## Y5Si3 on InP(001)
DFT-r2SCAN results
specific interfacial energy: -1.11 J m-2

## InAlAs2(110) covered by Ni2Si
DFT-r2SCAN results
specific interfacial energy: 1.47 J m-2

## ScAg on 4H-SiC(000-1)
DFT-r2SCAN results
specific interfacial energy: 0.92 J m-2

## CdZnTe2(001) covered by ZrRu2
DFT-r2SCAN results
specific interfacial energy: 0.52 J m-2

## BP(110) covered by V3Ir
DFT-r2SCAN results
specific interfacial energy: 1.56 J m-2

## GaAs(110) covered by MoNi3
DFT-r2SCAN results
specific interfacial energy: 0.97 J m-2

## InGaP2(001) covered by HfSi
DFT-r2SCAN results
specific interfacial energy: 0.631 J m-2

## ZnSe(001) covered by Be
DFT-r2SCAN results
specific interfacial energy: 1.63 J m-2

## Cd2SeTe(001) covered by Re
DFT-r2SCAN results
specific interfacial energy: 1.49 J m-2

## AlAs(110) covered by ScAs
DFT-r2SCAN results
specific interfacial energy: 0.73 J m-2

## Sc3Si5 on Si(001), with segregated Hf
DFT-r2SCAN results
specific interfacial energy: 0.75 J m-2

## Si(110) covered by BaGe6
DFT-r2SCAN results
specific interfacial energy: 0.407 J m-2

## AlN(10-10) covered by PtZn
DFT-r2SCAN results
specific interfacial energy: 2.44 J m-2

## Ge(111) covered by TaC
DFT-r2SCAN results
specific interfacial energy: 1.30 J m-2

## Si(111) covered by MoNi3
DFT-r2SCAN results
specific interfacial energy: -0.48 J m-2

## Ge(001) covered by ErPt2
DFT-r2SCAN results
specific interfacial energy: 0.43 J m-2